Simulation summary

1. PdSn4 with Bi on 8 of 16 Sn sites: DFT (r2SCAN) (remark: it fails the test of stability) excess volume relative to the pure elements -8.80 %, formation enthalpy -0.1602 eV/atom, signed distance to the convex hull of competing phases (negative if stable) 0.0914 eV/atom
2. intermetallic Sr3Ca12Al (P4/mmm): DFT (r2SCAN) E_above_hull 50 meV atom⁻¹, E_coh 2.12 eV atom⁻¹, electronic density of states at the Fermi level N(E_F) 0.92 per eV per atom, Sommerfeld parameter γ from the bare DOS at E_F 34.7 mJ/(mol K²), crystal density 1.89 g/cm³
3. lanthanum platinum silicide LaPtSi (I4_1md): DFT (r2SCAN) E_above_hull 0.0 meV atom⁻¹, E_coh 6.01 eV atom⁻¹, electronic density of states at the Fermi level N(E_F) 0.63 per eV per atom, Sommerfeld parameter γ from the bare DOS at E_F 4.44 mJ/(mol K²), crystal density 9.02 g/cm³, SOC-corrected formation energy -1.241 eV atom⁻¹
4. Co6Cu (C2/m): PBEsol+DMFT electronic specific-heat coefficient γ 105.70 mJ/(mol K²)
5. B2 TiRu (Pm-3m), -3% uniaxial strain along [111]: PBEsol+DMFT electronic specific-heat coefficient γ 1.324 mJ/(mol K²)
6. Ba3LaTi2O9 (P-3m1): DFT (r2SCAN) E_above_hull 94 meV atom⁻¹, E_coh 6.20 eV atom⁻¹, electronic density of states at the Fermi level N(E_F) 0.35 per eV per atom, Sommerfeld parameter γ from the bare DOS at E_F 12.3 mJ/(mol K²), crystal density 5.79 g/cm³
7. intermetallic HoAl3 (Pm-3m): DFT (r2SCAN) E_above_hull 7 meV atom⁻¹, electronic density of states at the Fermi level N(E_F) 0.27 per eV per atom, Sommerfeld parameter γ from the bare DOS at E_F 2.56 mJ/(mol K²), crystal density 5.44 g/cm³; vs measured: density 5.324 g/cm³ (cubic, X-ray density)
8. Dy1 O6 Sb1 Ti1 (P312): a learned potential, harmonic, at constant volume, without any electrons' part, on a structure that the potential relaxed and DFT didn't harmonic heat capacity at 298 K by a learned potential 165.6 J/(mol K)
9. Cl1 H2 Lu1 O2 (Pnma): r2SCAN+rVV10 S_vib(50 K) 9.0 J/(mol K), S_vib(100 K) 29.4 J/(mol K), S_vib(200 K) 71.4 J/(mol K), S_vib(298 K) 106.8 J/(mol K), S_vib(600 K) 184.2 J/(mol K), S_vib(1000 K) 248.4 J/(mol K)
10. As1 Eu6 O12 (R-3): DFT (r2SCAN) E_above_hull 15 meV atom⁻¹, E_coh 5.42 eV atom⁻¹, electronic density of states at the Fermi level N(E_F) 0.52 per eV per atom, Sommerfeld parameter γ from the bare DOS at E_F 23.2 mJ/(mol K²), crystal density 7.47 g/cm³
11. intermetallic Mg5Ag3In (P6_3/mcm): DFT (r2SCAN) E_above_hull 64 meV atom⁻¹, E_coh 2.29 eV atom⁻¹, electronic density of states at the Fermi level N(E_F) 0.27 per eV per atom, Sommerfeld parameter γ from the bare DOS at E_F 5.67 mJ/(mol K²), crystal density 5.26 g/cm³
12. amorphous GeTeSe (atomic ratio Ge:Te:Se = 16:9:75): r2SCAN+rVV10 (remark: a learned potential made the glass) vibrational contribution to the entropy at 300 K 5.16 k_B per atom, zero-point vibrational energy 25.8 meV atom⁻¹
13. intermetallic MoCu5 (R32): PBEsol+DMFT electronic specific-heat coefficient γ 38.616 mJ/(mol K²)
14. ScCo5Ga7 (Imm2): DFT (r2SCAN) E_above_hull 44 meV atom⁻¹, E_coh 3.92 eV atom⁻¹, electronic density of states at the Fermi level N(E_F) 0.45 per eV per atom, Sommerfeld parameter γ from the bare DOS at E_F 13.8 mJ/(mol K²), crystal density 7.80 g/cm³
15. intermetallic Sc3Co2Ga (P4/mmm): PBEsol+DMFT electronic specific-heat coefficient γ 17.490 mJ/(mol K²)
16. intermetallic TiRuPtAl (P4mm): DFT (PBEsol) S_298.15 124.84 J/(mol K)
17. calcium gold oxide CaAuO2 (C2/m): DFT (PBEsol) softest optical mode frequency at q = 0 (negative if unstable) 76.23 cm^-1, direction-averaged optical dielectric constant 8.045, average linear thermal expansion coefficient at 300 K 10.50 ×10⁻⁶ K⁻¹, overall Grueneisen parameter (T = 300 K) 1.294, heat capacity at 300 K under constant pressure 84.84 J/(mol K), S_298.15 102.56 J/(mol K)
18. silver titanium tin sulfide AgTiSnS4 (Imma), -2% uniaxial strain along [001]: PBEsol+DMFT electronic specific-heat coefficient γ 9.982 mJ/(mol K²)
19. indium tin selenide InSn2Se4 (I-42d): r2SCAN+rVV10 heat capacity at 50 K and constant volume 88.9 J/(mol K), heat capacity at 100 K and constant volume 140.0 J/(mol K), heat capacity at 200 K and constant volume 164.5 J/(mol K), heat capacity at 298 K and constant volume 170.1 J/(mol K), heat capacity at 600 K and constant volume 173.6 J/(mol K), heat capacity at 1000 K and constant volume 174.3 J/(mol K)
20. palladium germanide PdGe4 (Ccce): PBEsol+DMFT electronic specific-heat coefficient γ 3.220 mJ/(mol K²)
21. rubidium silver fluoride RbAgF3 (I4/mcm): DFT (r2SCAN) E_above_hull 0.0 meV atom⁻¹, E_coh 3.32 eV atom⁻¹, electronic density of states at the Fermi level N(E_F) 0.22 per eV per atom, Sommerfeld parameter γ from the bare DOS at E_F 2.65 mJ/(mol K²), crystal density 5.03 g/cm³
22. CaAuIn4 (Cmcm): DFT (r2SCAN) E_above_hull 20 meV atom⁻¹, E_coh 2.95 eV atom⁻¹, electronic density of states at the Fermi level N(E_F) 0.25 per eV per atom, Sommerfeld parameter γ from the bare DOS at E_F 3.54 mJ/(mol K²), crystal density 7.85 g/cm³, SOC-corrected formation energy -0.444 eV atom⁻¹
23. Cu3VO3 (P-3): PET-MAD, harmonic, on a structure that the potential relaxed and DFT didn't ω_upper/ω_lower of the lowest phonon gap (MLIP, 1 if none) 1.01, vibrational zero-point energy calculated with a machine learning force field 54.2 meV atom⁻¹, vibrational contribution to the entropy at T = 298 K (ML potential) 169.4 J/(mol K)
24. barium gallate (BaGa2O4) (Ama2): DFT (r2SCAN) S_vib(50 K) 19.6 J/(mol K), S_vib(100 K) 55.3 J/(mol K), S_vib(200 K) 118.3 J/(mol K), S_vib(298 K) 168.7 J/(mol K), S_vib(600 K) 274.4 J/(mol K), S_vib(1000 K) 359.1 J/(mol K)
25. barium palladium silicide BaPdSi4 (C2/m): DFT (r2SCAN) E_above_hull 95 meV atom⁻¹, E_coh 4.48 eV atom⁻¹, electronic density of states at the Fermi level N(E_F) 0.15 per eV per atom, Sommerfeld parameter γ from the bare DOS at E_F 2.16 mJ/(mol K²), crystal density 4.81 g/cm³
26. InTaSe2 (P-6m2): DFT (r2SCAN) E_above_hull 24 meV atom⁻¹, E_coh 4.57 eV atom⁻¹, electronic density of states at the Fermi level N(E_F) 0.36 per eV per atom, Sommerfeld parameter γ from the bare DOS at E_F 3.44 mJ/(mol K²), crystal density 8.28 g/cm³, SOC-corrected formation energy -0.716 eV atom⁻¹
27. Cu5Zn8 with 4/10 substitution of Cu atoms by Pt: DFT (r2SCAN) excess volume relative to the pure elements -2.01 %, formation enthalpy -0.294 eV/atom, signed distance to the convex hull of competing phases (negative if stable) 0.0034 eV/atom
28. CoPt2 (P-3m1): DFT (r2SCAN) E_above_hull 40 meV atom⁻¹, E_coh 5.48 eV atom⁻¹, electronic density of states at the Fermi level N(E_F) 0.84 per eV per atom, Sommerfeld parameter γ from the bare DOS at E_F 5.91 mJ/(mol K²), crystal density 17.56 g/cm³, SOC-corrected formation energy -0.097 eV atom⁻¹
29. Sc2FeAl3 (P63/mmc): DFT (r2SCAN) E_above_hull 0.0 meV atom⁻¹, E_coh 4.38 eV atom⁻¹, electronic density of states at the Fermi level N(E_F) 0.69 per eV per atom, Sommerfeld parameter γ from the bare DOS at E_F 9.84 mJ/(mol K²), crystal density 3.67 g/cm³
30. C1 Ca8 F48 Pt7 (R-3): r2SCAN, harmonic upper edge divided by lower edge of the lowest-frequency gap in the r2SCAN phonon spectrum (set to 1 without a gap) 1.29, r2SCAN-calculated energy of zero-point motion 55.0 meV atom⁻¹, phonon entropy at 298 K calculated with r2SCAN 1645 J/(mol K)
31. ScZn2In (Ama2): DFT (r2SCAN) E_above_hull 83 meV atom⁻¹, E_coh 2.64 eV atom⁻¹, electronic density of states at the Fermi level N(E_F) 0.36 per eV per atom, Sommerfeld parameter γ from the bare DOS at E_F 3.40 mJ/(mol K²), crystal density 6.54 g/cm³
32. platinum telluride PtTe5 (C2/m): r2SCAN+rVV10 E_above_hull 66 meV atom⁻¹, E_coh 3.25 eV atom⁻¹, electronic density of states at the Fermi level N(E_F) 0.31 per eV per atom, Sommerfeld parameter γ from the bare DOS at E_F 4.44 mJ/(mol K²), crystal density 8.01 g/cm³, SOC-corrected formation energy -0.130 eV atom⁻¹